Calculated properties

Compound; Space group; Case; Method; Cell volume per atom [Å^3/atom]
Pt5Ge2; C2/c; -; r2SCAN meta-GGA; 15.9
ZrTiSnS6; R-3; ordered, space group R-3, 100% unlike pairs; rev-vdW-DF2; 21.6
HfZrW4; F-43m; -; r2SCAN meta-GGA; 18.4
InGa3As3Sb; P3m1; -; DFT-LDA; 24.9
Ta4Cr2C3; P3m1; -; DFT (PBEsol); 12.3
Sr2Cu2ZrSe5; C2/m; -; r2SCAN meta-GGA; 23.5
Ti4CN2; R-3m; NM calculation; r²SCAN+rVV10; 10.8
La2Rh4AlGe3; P-4m2; -; r2SCAN meta-GGA; 18.6
RhAsSe; P213; under biaxial strain of +1.5% in the (111) plane; PET-OMAD-S (machine-learned potential); 17.6
Th2OsInPb; P21/m; -; r2SCAN meta-GGA; 27.7
La2Cu2Se3S; P21; -; r2SCAN meta-GGA; 22.6
PbBi2Te2Se2; R-3m; -; HSE06+D3; 29.8